DFT results

## BaCsSi2NH6F22 (P1)
G₀W₀@r²SCAN results
G0W0-corrected r2SCAN minimum direct band gap: 10.75 eV
r2SCAN-based G0W0 direct–fundamental gap difference: 0.02 eV

## Sr-Rh-Sn compound Sr6Rh2Sn (Immm)
r2SCAN results
closest Rh–Rh contact distance: 2.56 Å
Sr–Rh nearest-neighbor distance: 3.07 Å
Sr–Sn nearest-neighbor distance: 3.38 Å

## film of rhombohedral Sr3P2O8(0001) on cubic Si(110), fit 2
r²SCAN+rVV10 results
work of separation: 0.272 J/m^2
shortest nearest-neighbor distance across the interface: 3.28 Å
interface dipole potential step ΔV: -0.906 eV

## Ca-Zn-Sn compound Ca3Zn2Sn3 (Cmcm), 119Sn nuclear gamma resonance (NGR) spectrum
r2SCAN results
site-averaged isomer shift δIS (CaSnO3 or SnO2 reference): 1.89 mm/s

## Ba2AgHfS5 (barium silver hafnium sulfide) (Cmc21)
r²SCAN+rVV10 results
average Bader charge of Ag: 0.43 e
average Bader charge of Ba: 1.47 e
average Bader charge of Hf: 2.26 e
average Bader charge of S: -1.13 e

## AgTlO2 (silver thallium oxide) (R-3m), +3.6% biaxial strain in the (11-20) plane
SCAN+rVV10 results
DOS near EF (about ±0.2 eV): 0.198 states/eV per atom
average Fermi velocity: 2.336 10⁵ m/s

## Ca2Sc3Sb4 (calcium scandium antimonide) (P21/c)
r²SCAN+rVV10 results
stiffness matrix element C11: 106 GPa
stiffness matrix element C12: 38.4 GPa
stiffness matrix element C13: 38.2 GPa
stiffness matrix element C22: 111 GPa
stiffness matrix element C23: 31.0 GPa
stiffness matrix element C33: 123 GPa

## CeKSiS4 (P21)
r²SCAN+rVV10 results
magnetisation μ0M: 0.066 T

## NbV2O7 (niobium vanadium oxide) (Pa-3)
r2SCAN results
modulus of elasticity in shear: 36 GPa
Young's modulus of elasticity: 95 GPa

## Ti2Pd5Pt5 (C2/m)
r2SCAN results
Vzz at the Ti nucleus: 1.38 ×10²¹ V/m²
asymmetry parameter of the electric field gradient at Ti: 0.13
unsigned quadrupole coupling constant (QCC) of Ti: 8.22 MHz
highest Ti NQR frequency: 1.76 MHz

## Ba6Lu2W3O18 (barium lutetium tungsten oxide) (R-3m), at 600 K
r2SCAN results
cubic anharmonic force as a percentage of the harmonic force at classical thermal displacements: 22
four-phonon scattering as a percentage of all scattering of heat-carrying phonons: 19
Wigner coherence term as a percentage of total κL: 40

## Ga4ZnAs4S (R3m), nitrogen atom occupying a sulfur lattice site, in the growth that favours it most
r²SCAN with HSE06 band edges results
formation energy (EF = Eg/2): 0.80 eV

## Ge6SiC (P3m1), -0.75% biaxial strain in the (0001) plane
PBEsol results
lowest optical phonon frequency at Γ (imaginary shown as negative): 50.21 cm-1

## Ti-Mn-Co-Ga compound TiMn4Co10Ga5 (R-3m)
r2SCAN results
Mn–Co nearest-neighbor distance: 2.42 Å
Co–Ga nearest-neighbor distance: 2.44 Å
Ti–Co nearest-neighbor distance: 2.48 Å

## ZrMo2B4 (zirconium molybdenum boride) (Immm)
r2SCAN results
volume-normalized absorption cross section of a small nanosphere in water (400–700 nm): 15 μm²/μm³
volume-normalized absorption cross section of a small nanosphere in water (700–1350 nm): 4.7 μm²/μm³

## Sc2HfAs2 (scandium hafnium arsenide) (P4/mbm)
r2SCAN results
d ln μ/d ln V of the magnetic moment μ: 2.28
K: 105 GPa

## CoTi3TaO10 (cobalt titanium tantalum oxide) (C2/m)
r2SCAN results
formation energy per atom: -2.89 eV per atom

## Y4Sb2PTe (P2/m)
r²SCAN+rVV10 results
D(EF) with spin-orbit interaction: 0.24 per eV per atom

## V4GeAsN2 (P-6m2)
r2SCAN results
lightness (L*): 79
CIELAB a*: -1
yellowness (b*): 6
chroma C*: 6

## Ni-Pd-Cu compound Ni2Pd3Cu4 (C2/m)
r2SCAN results
Vzz at the Ni nucleus: -5.62 ×10²¹ V/m²
asymmetry parameter of the electric field gradient at Ni: 0.03
unsigned quadrupole coupling constant (QCC) of Ni: 22.0 MHz
highest Ni NQR frequency: 11.0 MHz

## YTi2Al20 (Fd-3m)
r2SCAN results
average Bader charge of Y: 1.52 e
average Bader charge of Ti: 0.71 e
average Bader charge of Al: -0.15 e

## Ba3Te2O9 (P63/mmc), terbium atom occupying a barium lattice site, site 2c at 1/3 2/3 0.25
r²SCAN with HSE06 band edges results
unpaired electron count excluding 4f shells at charge +1: 0.00
unpaired electron count excluding 4f shells at charge 0: 1
unpaired electron count excluding 4f shells at charge -1: 0.00

## La2GaAlO6 (lanthanum gallium aluminum oxide) (C2/m)
r²SCAN shifted to the HSE06 gap results
refractive index along a* (λ = 589 nm): 2.06
refractive index n along [010] at λ = 589 nm: 2.07
refractive index for 589 nm light polarised parallel to the c-axis: 2.10

## MgNiSi (magnesium nickel silicide) (P4/nmm), (0 0 1) face, slab: large
RPBE results
RPBE ΔE_ads(*H): -0.24 eV
CO adsorption energy (RPBE): -0.59 eV
ΔE_H* − ΔE_CO* from RPBE: 0.35 eV

## BaCaFeF7 (P2/c)
HSE06 results
calculated Eg: 5.27 eV

## film of tetragonal TaO2(100) on hexagonal Li3P(10-10), fit 2
r²SCAN+rVV10 results
remark: this method failed a lab check: work of separation
work of separation: 1.14 J/m^2

## V-Cr-Ga-Al compound V2Cr2GaAl (P3m1), (12-32) face
r2SCAN results
E_surf: 2.26 J/m^2

## LiCa2Pt4Ge3 (P-4m2)
r2SCAN results
formation energy per atom: -0.87 eV per atom

## Mn-Ni-Sn compound Mn2NiSn3 (Cmmm)
r2SCAN results
d ln μ/d ln V of the magnetic moment μ: 1.25
K: 71.1 GPa

## Y7C2Sb3 (Cmmm)
r2SCAN results
formation energy per atom: -0.83 eV per atom

## SrPdCuSi2 (strontium palladium copper silicide) (I-4m2)
r2SCAN results
real part of the dielectric constant at a wavelength of 633 nm: -6.1
ε2 at 633 nm: 9.0

## CsInBr3 (cesium indium bromide) (P-1)
r²SCAN+rVV10 results
average electron effective mass: 1.30 m0